Compound & Symmetry & Case & Functional & Remark & Result \\
\hline
Mg$_{7}$Zr & Fm-3m, No. 225 & - & r²SCAN & - & bulk modulus 46 GPa \\
AgHg2BSe4 & I-4 & holes & HSE06 + SOC & - & Seebeck coefficient at 600 K (doping 1e+18 per cm³) 589 μV/K; Seebeck coefficient at 600 K (doping 1e+19 per cm³) 405 μV/K; Seebeck coefficient at 600 K (doping 1e+20 per cm³) 248 μV/K; Seebeck coefficient at 600 K (doping 1e+21 per cm³) 132 μV/K \\
CrNiIr$_{2}$ & Pmmm, No. 47 & - & r²SCAN & - & permittivity at 633 nm (ε1) -13; permittivity at 633 nm (ε2) 35 \\
BCBF (BaCa(BO$_{3}$)F) & Cm, No. 8 & - & r²SCAN & - & elastic constant (C46) 1.1 GPa \\
Zr$_{0.8}$Si$_{0.2}$O$_{1.71}$N$_{0.19}$–GaN interface & - & - & r²SCAN & a learned potential made the glass & insulator density 4.679 g/cm³; insulator's optical permittivity 4.270 \\
IrAu3 & Pm-3m & - & SOGGA & without LO-TO splitting & highest zone-center phonon 174 cm⁻¹ \\
K4La3CeTe8 & R-3m & - & r2SCAN+rVV10 & - & nearest neighbours (Ce–Te) 3.22 Å; nearest neighbours (La–Te) 3.24 Å; nearest neighbours (K–Te) 3.52 Å \\
Ag$_{2}$CdSiTe$_{2}$Se$_{2}$ & C2, No. 5 & F$_\text{Se}$, Δμ at the growth limit of lowest defect ΔH$_{f}$ & r2SCAN+rVV10 with HSE06 band edges & further charges may be stable & formation energy with Fermi level in mid gap 1.34 eV \\
Cs$_{3}$CoCl$_{5}$ & I4/mcm, No. 140 & - & r2SCAN+U+rVV10 & - & electron mass (in the ab plane) 45 m_e; electron mass (along c) 7.8 m_e \\
beta-silver orthovanadate & - & - & r²SCAN & no self-trapped carrier was found & electron self-trapping energy 0.00 eV \\
Zr$_{2}$WCo$_{3}$ & R-3m, No. 166 & - & r²SCAN & - & mean field temperature 463 K; magnon bandwidth 371 meV; fastest magnon speed 45 km/s \\
Rb$_{3}$CaMn$_{2}$F$_{9}$ & P-3m1, No. 164 & - & r2SCAN + SOC & - & magnetic anisotropy constant -0.025 MJ/m³; magnetic anisotropy energy -0.019 meV per magnetic atom \\
Pd$_{4}$Pt$_{3}$Cu$_{2}$ & C2/m, No. 12 & - & r²SCAN & - & absorption of a small sphere in water (400 to 700 nm) 15 μm²/μm³; absorption of a small sphere in water (700 to 1350 nm) 3.1 μm²/μm³ \\
CaNi$_{5}$ & P6/mmm, No. 191 & - & r²SCAN & - & unscreened plasma energy of free electrons 4.48 eV; least unscreened plasma energy over polarisations 4.26 eV; lowest plasmon 8.02 eV; plasmonic quality −ε1/ε2 at 633 nm 0.41; sunlight absorbed by an opaque piece 36 %; daylight through a 10 nm film 25 % \\
BiInF6 & R-3 & - & r2SCAN+rVV10 & - & shear modulus 14 GPa; Young's modulus 36 GPa \\
cubic Li(110)/orthorhombic BiTi$_{8}$O$_{7}$(010) interface & - & - & r2SCAN+rVV10 & - & work of separation 1.51 J/m²; shortest distance across 1.84 Å; contact potential -0.978 eV \\